First-principles data

Task: estimate the DFT (r2SCAN) result for Mg6Cu16Si7 (Fm-3m).
Answer: r²SCAN ΔE_ads(S) -2.06 eV and E_ads(H) − E_ads(S) (r2SCAN) 1.70 eV